DFT results

## chalcopyrite AlCuSe2 (#122)
DFT-r2SCAN results
CBM effective mass: 0.16 m_e

## monoclinic ZrO2 (#14), complex of a C-on-O substitution and an Al-on-Zr substitution (C_O–Al_Zr)
DFT-r2SCAN results
binding energy for (Al_Zr-C_O) (q = +2) formed from Al_Zr (q = -1) + C_O (q = +3) (> 0 is attractive): 2.42 eV
binding energy for (Al_Zr-C_O) (q = +1) formed from Al_Zr (q = -1) + C_O (q = +2) (> 0 is attractive): 2.14 eV
binding energy for (Al_Zr-C_O) (q = -3) formed from Al_Zr (q = -1) + C_O (q = -2) (> 0 is attractive): -0.41 eV